Crystal, Space group, Functional, Result
beta-lithium vanadium oxyphosphate, -, r2SCAN+U, m_e*[010] 1.5 m0; conduction-band effective mass along a 1.9 m0
AuRhF5, C2/c, r²SCAN, electron mass 7° off the ab-plane normal 5.2 m0; m_e*[010] 6.0 m0; effective mass of electrons at an angle of 7° to the crystallographic a axis 19 m0
NaBaUO4, I4mm, r2SCAN+U, effective mass of electrons in the (001) plane 2.0 m0
sodium pentasulfide, Pnma, r²SCAN, m_e*[010] 1.4 m0; m_e* along c 1.6 m0; conduction-band effective mass along a 3.7 m0
RbTlNiBr4, P21/m, r2SCAN+U+rVV10, effective mass of electrons at an angle of 6° to [101] 12 m0; m_e*[010] 20 m0
K2TlF3, C2/m, r²SCAN, effective mass of electrons at an angle of 2° to the crystallographic a axis 0.67 m0; m_e*[010] 0.71 m0; electron mass 2° off the ab-plane normal 4.0 m0
Cs2Zn3GeP4, C222, r2SCAN+rVV10, m_e* along c 0.19 m0; conduction-band effective mass along a 0.19 m0; m_e*[010] 5.1 m0
CuCNH2S2, P212121, r²SCAN, conduction-band effective mass along a 0.97 m0; m_e* along c 2.5 m0; m_e*[010] 4.9 m0
Bi2MgO5, Pbca, r²SCAN, m_e* along c 0.43 m0; conduction-band effective mass along a 0.47 m0; m_e*[010] 0.51 m0
NpOBr, R-3m, r2SCAN+rVV10, effective mass of electrons in the (001) plane 1.0 m0
BaVTeO6, P-31c, r²SCAN, effective mass of electrons in the (001) plane 19 m0
FrRb2PtO4, Immm, r²SCAN, m_e*[010] 6.6 m0